{"formula": "monoclinic CuRhTe4", "sg": "P2/m", "xc": "r2SCAN+rVV10", "number of 3d electrons per copper atom in filled states": 9.7, "Cu 3d-band center vs. EF (occupied states) [eV]": -3.51, "number of 4d electrons per rhodium atom in filled states": 8.3, "Rh 4d-band center vs. EF (occupied states) [eV]": -3.04, "number of 5s electrons per tellurium atom in filled states": 1.9, "Te 5s-band center vs. EF (occupied states) [eV]": -11.77}
{"formula": "monoclinic Ni3Cu2Ga2", "sg": "C2/m", "xc": "DFT (r2SCAN)", "number of 4p electrons per gallium atom in filled states": 2.6, "Ga 4p-band center vs. EF (occupied states) [eV]": -4.16}
{"formula": "UNi2Ge2", "sg": "I4/mmm", "xc": "DFT (r2SCAN)", "number of 6d electrons per uranium atom in filled states": 2.8, "U 6d-band center vs. EF (occupied states) [eV]": -3.21, "number of 5f electrons per uranium atom in filled states": 2.9, "U 5f-band center vs. EF (occupied states) [eV]": -0.82, "number of 3d electrons per nickel atom in filled states": 8.9, "Ni 3d-band center vs. EF (occupied states) [eV]": -2.16}
{"formula": "Ca2In3Sn4", "sg": "C2/m", "xc": "DFT (r2SCAN)", "number of 5p electrons per tin atom in filled states": 2.8, "Sn 5p-band center vs. EF (occupied states) [eV]": -2.64}